Simulation summary

Crystal  Space group  Method  Result
cryolite-type Na₃VF₆  -  r2SCAN+U  minimum V–F interatomic distance 1.94 Å; minimum Na–F interatomic distance 2.21 Å
NiPdCu₄  P4/mmm  r²SCAN  minimum Ni–Cu interatomic distance 2.43 Å; first-neighbor distance r(Cu–Cu) 2.45 Å; minimum Pd–Cu interatomic distance 2.59 Å
ScGa3Al2  Cmmm  r²SCAN  minimum Ga–Al interatomic distance 2.75 Å; minimum Sc–Ga interatomic distance 2.87 Å
NaCrGeS₃  P2₁/m  r2SCAN+rVV10  minimum Ge–S interatomic distance 2.36 Å; minimum Cr–S interatomic distance 2.41 Å; minimum Na–S interatomic distance 2.77 Å
Ta₂Nb₃Mo₂  C2/m  r²SCAN  minimum Nb–Mo interatomic distance 2.75 Å; minimum Ta–Mo interatomic distance 2.78 Å
MnCoAl2  I4/mmm  r²SCAN  minimum Co–Al interatomic distance 2.55 Å; minimum Mn–Al interatomic distance 2.55 Å
MgNb4O10  P1  r²SCAN  minimum Nb–O interatomic distance 1.83 Å; minimum Mg–O interatomic distance 1.98 Å
TiVInC  P-3m1  r²SCAN  minimum V–C interatomic distance 2.04 Å; minimum Ti–C interatomic distance 2.11 Å; minimum V–In interatomic distance 2.93 Å
La₃Co₂Ga₃  C2/m  r²SCAN  minimum Co–Ga interatomic distance 2.40 Å; minimum La–Co interatomic distance 2.48 Å; minimum La–Ga interatomic distance 3.23 Å; first-neighbor distance r(Ga–Ga) 3.31 Å
Ba₄Hf₃O₁₀  I4/mmm  r²SCAN  minimum Hf–O interatomic distance 2.08 Å; minimum Ba–O interatomic distance 2.66 Å
HgNF  P2₁/c  r2SCAN+rVV10  first-neighbor distance r(N–N) 1.09 Å; minimum Hg–F interatomic distance 2.14 Å
C₁₁H₁₁IN₄O  P1̄  r2SCAN+rVV10  minimum H–N interatomic distance 1.01 Å; minimum C–H interatomic distance 1.08 Å; minimum C–O interatomic distance 1.22 Å; minimum C–N interatomic distance 1.29 Å; first-neighbor distance r(C–C) 1.38 Å; first-neighbor distance r(N–N) 1.38 Å
Ba₃Pd₄Sn₂  C2/m  r²SCAN  minimum Pd–Sn interatomic distance 2.66 Å; minimum Ba–Pd interatomic distance 3.14 Å
LaSi₂  P6/mmm  r²SCAN  first-neighbor distance r(Si–Si) 2.38 Å; minimum La–Si interatomic distance 3.25 Å
Fe₃Co₃Si₂  Pmmm  r²SCAN  minimum Fe–Co interatomic distance 2.41 Å; minimum Fe–Si interatomic distance 2.41 Å; minimum Co–Si interatomic distance 2.42 Å
Y3Zn2Ga7  Cmmm  r²SCAN  minimum Zn–Ga interatomic distance 2.40 Å; minimum Y–Ga interatomic distance 2.94 Å
Ca₂YNi₉  R3̄m  r²SCAN  first-neighbor distance r(Ni–Ni) 2.39 Å; minimum Y–Ni interatomic distance 2.84 Å; minimum Ca–Ni interatomic distance 2.87 Å
Sr₂NF  R3̄m  r²SCAN  minimum Sr–N interatomic distance 2.57 Å; minimum Sr–F interatomic distance 2.76 Å
Pd8Zn2Al  C2/m  r²SCAN  minimum Pd–Al interatomic distance 2.57 Å; minimum Pd–Zn interatomic distance 2.57 Å
NaBaNpBr6  P-31c  r2SCAN+rVV10  minimum Np–Br interatomic distance 2.90 Å; minimum Na–Br interatomic distance 2.92 Å; minimum Ba–Br interatomic distance 3.21 Å
La₂Cu(SeO₃)₄  P2₁/c  r²SCAN  minimum Se–O interatomic distance 1.68 Å; minimum Cu–O interatomic distance 1.91 Å; minimum La–O interatomic distance 2.49 Å
Ca2TbUO6  R3  r2SCAN+U  minimum U–O interatomic distance 2.16 Å; minimum Tb–O interatomic distance 2.25 Å; minimum Ca–O interatomic distance 2.32 Å
V₂AtCl₅  Pm  r2SCAN+U+rVV10  minimum V–Cl interatomic distance 2.38 Å; minimum V–At interatomic distance 2.81 Å
TaZnGa2  P4/mmm  r²SCAN  minimum Ta–Ga interatomic distance 2.77 Å; minimum Zn–Ga interatomic distance 2.77 Å